DFT results

Compound; Space group; Functional; Remark; Result
AgBaO2; Pnma; DFT (r2SCAN); -; "crystal density 6.79 g cm⁻³; energy relative to the most stable decomposition products 57 meV per atom; cohesive energy (E_coh) 4.21 eV atom⁻¹"
Al2RhLi; Fm-3m; r²SCAN+rVV10; -; "crystal density 5.08 g cm⁻³; energy relative to the most stable decomposition products -26 meV per atom; cohesive energy (E_coh) 4.46 eV atom⁻¹; density of states at the Fermi level 0.35 per eV per atom"
amorphous 52ZnO-48SnO2 (mol%); -; r²SCAN+rVV10; a learned potential made the glass; volumetric mass density 6.22 g cm⁻³
MgVBe2; P3m1; DFT (r2SCAN); -; "crystal density 2.96 g cm⁻³; energy relative to the most stable decomposition products 196 meV per atom; cohesive energy (E_coh) 3.48 eV atom⁻¹; density of states at the Fermi level 0.44 per eV per atom"
Ru5Co; Cmmm; DFT (PBEsol); -; "crystal density 12.17 g cm⁻³; average nearest-neighbor distance 2.611 Å; length of lattice vector a 3.723 Å; b 11.12 Å; cell parameter along the c axis 3.720 Å; Ru-site bond length averaged over the 12 nearest neighbours 2.630 Å"
amorphous Ge39Si13Se48; -; a learned potential; -; "density (d) 4.206 g cm⁻³; number density of atoms 36.245 atoms/nm³; mean coordination number 3.045"
Sn3Zn3P4; P-1; r²SCAN+rVV10; -; "crystal density 4.75 g cm⁻³; energy relative to the most stable decomposition products 46 meV per atom; cohesive energy (E_coh) 3.14 eV atom⁻¹"
ordered HfSi0.75Ge0.25; Pm; DFT (r2SCAN); -; "crystal density 10.50 g cm⁻³; average nearest-neighbor distance 2.598 Å; length of lattice vector a 5.251 Å; b 3.798 Å; cell parameter along the c axis 6.904 Å; lattice angle β of the conventional cell 90.05 °"